Computed values

r²SCAN gives MoCrRhIr in Pmmm a shear modulus of 141 GPa, a Young's modulus of 356 GPa, a Poisson ratio of 0.26, a density of 13.1 g/cm³, a hydrostatic bulk modulus of 247 GPa and a universal anisotropy index of 0.54.
r²SCAN predicts that SnCu4Mg in F-43m, no. 216 (remark: without LO-TO splitting) has a highest zone-center phonon frequency of 311 cm⁻¹.
MACE-MPA-0 (machine-learned potential) predicts that WScN3 in C2/m, no. 12 (remark: doubtful: it relaxed to a cell whose proportions differ from the given one's by over 8%) has a lowest optical phonon at the zone centre (negative if imaginary) of 62.41 cm⁻¹.
r²SCAN predicts that VCo2Pt2 in Cmcm has a site moments (V) of -1.27 μB.
r²SCAN gives Ga2CaAs2O7 in R32, no. 155 a distance to the next valence band of 0.11 eV.
r²SCAN gives Au4InGaSn2 in Imma a formation energy of -0.12 eV per atom.
r2SCAN+rVV10 gives chalcopyrite CdGeAs2 in I-42d, no. 122 a band centre from the valence band top (filled shells, As 4s) of -10.96 eV, an electrons per atom (filled shells, As 4p) of 3.9 and a band centre from the valence band top (filled shells, As 4p) of -2.86 eV.
PBEsol gives RuTiAs in P-62m, no. 189 a volume of 14.7 Å³ per atom.
RPBE gives a (0001)-oriented ZnPtBa2 surface in P63/mmc, no. 194 an adsorption energy of N by RPBE of -0.21 eV.
r²SCAN gives RuLuSr2O6 in P21/c, no. 14 a rms displacement at 298 K (Ru, a) of 0.052 Å, a rms displacement at 298 K (Ru, b) of 0.052 Å, a rms displacement at 298 K (Ru, c) of 0.053 Å, a rms displacement at 298 K (O, a) of 0.086 Å, a rms displacement at 298 K (O, b) of 0.090 Å and a rms displacement at 298 K (O, c) of 0.088 Å.
r²SCAN predicts that GaLaTeO6 in P-31c, no. 163 has an electrons per atom (filled shells, O 2p) of 4.9 and a band centre from the valence band top (filled shells, O 2p) of -1.93 eV.
PBEsol gives MoNbTa2C3 in R3m, no. 160 (remark: without LO-TO splitting) a highest zone-center phonon frequency of 690 cm⁻¹.